crystal, symmetry, case, theory, remark, result
cubic TiAl3, -, (001)-plane biaxial strain: +1.5%, DFT-PBEsol, -, mean atomic volume 15.7 Å3/atom
MgTe2F10, No. 72, -, DFT-HSE06, -, calculated minimum direct energy gap 6.94 eV; calculated Eg (with SOC) 6.62 eV; calculated spin-orbit-corrected direct band-gap energy 6.86 eV
Zr3CN2, No. 187, "V_Zr^0 (site 3 of 4), pure-element reservoirs, 36-atom supercell", DFT-r2SCAN, -, formation energy 7.94 eV
Ag–GaP(110) interface, -, -, DFT-r2SCAN, -, interfacial energy γ 1.00 J m-2
C5H3ClN2O2, No. 1, at 4 gigapascals, DFT (LDA), doubtful, mh* (harmonic average over directions) 2.604 m_e
Na2CuAs, No. 63, -, DFT-r2SCAN, -, highest phonon frequency ω_max 306 cm-1; highest LO phonon frequency at Γ 306 cm-1; first moment of the normalized phonon density of states 144 cm-1; θD (from mean phonon frequency) 277 K; widest gap in the phonon density of states 19 cm-1; energy of zero-point lattice vibrations 26.8 meV/atom
YScAs, No. 139, -, DFT-r2SCAN, -, average partial charge on yttrium by Bader partitioning 1.46 e; average partial charge on arsenic by Bader partitioning -2.24 e
BiGaSeO6, P-31c, -, DFT-r2SCAN, -, rms displacement of Bi along c at 298 K 0.076 Å; rms thermal displacement of Bi atoms normal to the c axis at 298 K 0.081 Å; rms displacement of Ga along c at 298 K 0.082 Å; rms thermal displacement of Ga atoms normal to the c axis at 298 K 0.062 Å; rms displacement of Se along c at 298 K 0.065 Å; rms thermal displacement of Se atoms normal to the c axis at 298 K 0.056 Å
MgH4O2Br2, C2/m, "neutral Ar interstitial, 27-atom cell, from the pure elements", DFT-HSE06, doubtful: it includes the strain energy of another functional's geometry, formation energy 0.99 eV
beta-Ga2O3, C2/m, N on O's site next to Zn on Ga's site, DFT-HSE06, N_O–Zn_Ga(+6) is lower with its parts further apart; N_O–Zn_Ga(+6) may not be converged, total magnetic moment in charge state +6 0 μB
Y3Ir2PtIn3, P-62m, -, DFT-r2SCAN, -, average partial charge on yttrium by Bader partitioning 1.71 e; average partial charge on iridium by Bader partitioning -1.95 e; average partial charge on platinum by Bader partitioning -1.66 e; average partial charge on indium by Bader partitioning 0.14 e
Lu2Mn2O7, Fd-3m, at 600 K, r²SCAN+U, -, phononic part of the thermal conductivity 2.4 W/mK; monoisotopic lattice thermal conductivity 2.4 W/mK; lattice contribution to the thermal conductivity with 100 nm grains 2.0 W/mK; lattice heat diffusivity 0.66 mm²/s; heat capacity at constant volume (Cv) 3.55 MJ/(m³ K); anharmonic phonon line width in % of frequency (heat-capacity-weighted average) 6.7